Computed values

SnAg2K2Se4 in P2/c by r2SCAN+rVV10 => unit cell volume 495.0 Å³, number of atoms in the cell 18
CdTlCl3 in Pnma by r2SCAN+rVV10 => unit cell volume (20 atoms) 514.6 Å³
ordered GaP0.75As0.25 in P3m1 by SevenNet-l3i5+D3(BJ) (machine-learned potential) => unit cell volume 166.1 Å³, number of atoms in the cell 8
Sn2NiCo3 in P21/m by r²SCAN => unit cell volume 691.7 Å³, number of atoms in the cell 48
MgBa2Se3 in Immm by PBEsol => unit cell volume (Z = 2) 362.1 Å³
ordered CaHf0.5Zr0.5Sb0.5P1.5 in Pm by PET-MAD-S 1.6 (machine-learned potential) => unit cell volume (8 atoms) 181.8 Å³
RuCa3LiO6 in R-3c by r²SCAN => unit cell volume (hexagonal axes, 66 atoms) 786.7 Å³, volume per atom 11.92 Å³
Pd6LiTe in I4/mmm by r²SCAN => unit cell volume (16 atoms) 245.1 Å³, volume per atom 15.32 Å³
ordered Zn0.5Cd0.5I2 in P2221 by optB88-vdW => unit cell volume 468.6 Å³, number of atoms in the cell 12, volume per atom 39.05 Å³
CrKF3 in P3121 by r2SCAN+U => unit cell volume 219.1 Å³, number of atoms in the cell 15
InRhPtHf in F-43m by HISS => unit cell volume 273.3 Å³, number of formula units Z 4
MnGa2F6 in Imma by r2SCAN+U => unit cell volume 577.1 Å³, number of formula units Z 4, volume per atom 16.03 Å³
CdHg2S3 in Cc by PBE0 => unit cell volume 618.1 Å³, number of formula units Z 4
MgGa2O4 in R3m by r²SCAN => unit cell volume (hexagonal axes, Z = 6) 431.8 Å³, volume per atom 10.28 Å³
YLiS2 in I41/amd by PET-OMat-S (machine-learned potential) => unit cell volume (Z = 4) 329.5 Å³
Bi3CuZr2 in P-4m2 by r2SCAN+rVV10 => unit cell volume 141.6 Å³, number of formula units Z 1
TlLiK2Cl6 in Fm-3m by PET-OMat-S (machine-learned potential) => unit cell volume (40 atoms) 1110 Å³
SiTe2 in C2/c by HSE06+D3 => unit cell volume (12 atoms) 434.3 Å³
YIn2Ga2P5 in Immm by PBEsol => unit cell volume (20 atoms) 386.7 Å³, volume per atom 19.33 Å³
MnSbO4 in I41md by r2SCAN+rVV10 => unit cell volume 261.8 Å³, number of atoms in the cell 24, volume per atom 10.91 Å³
fluorite-type CoSi2 by optB88-vdW => unit cell volume 154.9 Å³, number of formula units Z 4
Al2Zn3S6 in C2 by r²SCAN => unit cell volume (Z = 2) 448.6 Å³, volume per atom 20.39 Å³
RhNb2 in Fmmm by r²SCAN => unit cell volume (Z = 4) 198.3 Å³
SrAg3Al2 in P6/mmm by r²SCAN => unit cell volume 123.9 Å³, number of atoms in the cell 6, volume per atom 20.65 Å³
Ni3Pd3Pt2 in Pmmm by EAM (force field) => unit cell volume 106.3 Å³, number of atoms in the cell 8, volume per atom 13.28 Å³
LuKGeS4 in P21 by r2SCAN+rVV10 => unit cell volume 339.4 Å³, number of formula units Z 2
K2Co3(P2O7)2·2H2O in P21/c by r2SCAN+U => unit cell volume 673.4 Å³, number of formula units Z 2, volume per atom 11.61 Å³
ordered Mg0.5Cd0.5S0.5Se0.5 in P3m1 by PBE+D3(BJ) => unit cell volume (4 atoms) 101.5 Å³
Al4PAs2Sb in P-4m2 by r2SCAN+D3(BJ) => unit cell volume 187.6 Å³, number of formula units Z 1, volume per atom 23.45 Å³
Ru3Co5Ni2 in Amm2 by SevenNet-l3i5 (machine-learned potential) => unit cell volume (20 atoms) 233.5 Å³
monoclinic KO3Cl by LDA => unit cell volume (10 atoms) 155.7 Å³
Mn4As3 in C2/m by r²SCAN => unit cell volume (Z = 4) 479.1 Å³